{"formula": "KTlReF6", "sg": "P-31c", "xc": "DFT (r2SCAN)", "convex hull distance ΔE_hull [meV/atom]": 38, "E_coh [eV per atom]": 4.22, "crystal density [g cm⁻³]": 5.33, "ΔH_f (incl. SOC) [eV per atom]": -2.442}
{"formula": "P63/mmc Ti(0001) on P63/mmc Co(0001)", "xc": "r2SCAN+rVV10", "closest atomic contact across the interface [Å]": 2.37}
{"formula": "Ni2ScAsO6", "sg": "R3", "xc": "r2SCAN+U", "elastic constant C11 [GPa]": 345, "elastic constant C12 [GPa]": 150, "elastic constant C13 [GPa]": 130, "elastic constant C33 [GPa]": 324, "elastic constant C44 [GPa]": 109, "elastic constant C14 [GPa]": -3.4}
{"formula": "Sr5Fe4MoO15", "sg": "C2/m", "xc": "r2SCAN+U", "electron effective mass for density of states calculations [m0]": 0.95, "conduction-band effective DOS at room temperature [cm^-3]": 2.3e+19, "separation between the lowest conduction band and the next one of the same spin [eV]": 0.64, "energy distance to the bottom of the conduction band of opposite spin [eV]": 1.24, "valence-band hole effective mass [m0]": 0.91, "valence-band density-of-states effective mass [m0]": 2.0}
{"formula": "AgAu2Bi2", "sg": "P4/mbm", "xc": "DFT (r2SCAN)", "Im ε_inter at ħω = 3 eV": 15, "Im ε_inter at ħω = 5 eV": 5.5}
{"formula": "Sc6AsP2Sb2Bi", "sg": "C2/m", "xc": "DFT-PBEsol", "DOS within ~0.4 eV of E_F [states/eV per atom]": 0.312, "E_mix (ref. Sc6As3Sb2Bi and Sc6P3Sb2Bi, both C2/m) [meV/atom]": 3.877}
{"formula": "Ba2ThIrO6", "sg": "Fm-3m", "xc": "DFT (r2SCAN)", "absorption cross section per particle volume (C_abs/V) for a small sphere immersed in water, 400 to 700 nm [μm²/μm³]": 2.3, "absorption cross section per particle volume (C_abs/V) for a small sphere immersed in water, 700 to 1350 nm [μm²/μm³]": 0.66}
{"formula": "Eu3UO7", "sg": "P-1", "xc": "DFT (r2SCAN)", "total magnetic moment per atom [μ_B/atom]": 1.7}
{"formula": "Bi2GeTe4", "sg": "R-3m", "case": "(0001) face, terminated by Te over Bi, from the bulk band edges", "xc": "r2SCAN+rVV10", "surface EA [eV]": 4.3}
{"formula": "SrGaSn3", "sg": "I4mm", "xc": "DFT (r2SCAN)", "c-axis resistivity–mean free path product [10⁻¹⁶ Ω m²]": 91.58}
{"formula": "CaNiRuAs2", "sg": "I-4m2", "xc": "DFT (r2SCAN)", "Im ε_inter at ħω = 3 eV": 7.7, "Im ε_inter at ħω = 5 eV": 8.0}
{"formula": "TlFe2I8", "sg": "C2/m", "xc": "r2SCAN+U+rVV10", "total magnetic moment per atom [μ_B/atom]": 0.0}
{"formula": "CaNi4Ga4", "sg": "P42/nmc", "xc": "DFT (r2SCAN)", "EFG tensor eigenvalue V_zz for Ca [×10²¹ V/m²]": 2.03, "(V_xx − V_yy)/V_zz at the Ca site": 0.00, "modulus of the calcium nuclear quadrupole coupling e²Qq/h [MHz]": 2.01, "maximum calcium nuclear quadrupole resonance (NQR) frequency [MHz]": 0.430, "EFG tensor eigenvalue V_zz for Ni [×10²¹ V/m²]": -1.17, "(V_xx − V_yy)/V_zz at the Ni site": 0.04}
{"formula": "Ca(N3)2", "sg": "Fddd", "case": "at 300 K", "xc": "DFT (r2SCAN)", "90% thermal conductivity accumulation frequency [cm⁻¹]": 182}
{"formula": "YNbSe4", "sg": "I41/a", "xc": "hybrid DFT (HSE06)", "calculated band gap [eV]": 1.2}
{"formula": "VSb4O12", "sg": "P1", "xc": "r2SCAN+U", "calculated energy gap including spin-orbit interaction [eV]": 1.60}
{"formula": "CaEu2Al6Ge6", "sg": "P-31m", "case": "-1.5% biaxial strain in the (0001) plane", "xc": "DFT (r2SCAN)", "calculated band gap [eV]": 0.0}
{"formula": "pyrite-type RuS2", "case": "F at the S position", "xc": "r2SCAN with HSE06 band edges", "emission linewidth at room temperature for hole capture by the 0 charge state [eV]": 0.24}
{"formula": "Na3Nd2YTe6", "sg": "C2/m", "xc": "r2SCAN+rVV10", "Y–Te nearest-neighbor distance [Å]": 3.10, "Nd–Te nearest-neighbor distance [Å]": 3.16, "Na–Te nearest-neighbor distance [Å]": 3.20}
{"formula": "Ga3AlPAs3", "sg": "P3m1", "case": "(11-20) surface, 5.9 Å film", "xc": "DFT (r2SCAN)", "surface ionization potential (IP) [eV]": 5.7}
{"formula": "Pt2Ni2CuRu3", "sg": "Fmmm", "case": "+2% biaxial strain in the (001) plane", "xc": "hybrid DFT (HSE06)", "calculated band gap [eV]": 0.0}
{"formula": "wurtzite MgTe", "case": "wavelength: 355, thickness: 2000, diameter: 50, bias: 3, gap: HSE06, bands: semilocal", "xc": "a photodiode's simulation (drift-diffusion, with HSE06's gap and AMSET on r2SCAN's bands)", "quantum efficiency η at λ = 355 nm [%]": 99}
{"formula": "MgMn2HgSTe3", "sg": "Pm", "xc": "hybrid DFT (HSE06)", "remark": "not the ground state", "total magnetic moment per atom [μ_B/atom]": 1.2}
{"formula": "PaPuP2", "sg": "R-3m", "xc": "DFT (r2SCAN)", "Im ε_inter at ħω = 3 eV": 14, "Im ε_inter at ħω = 5 eV": 7.4}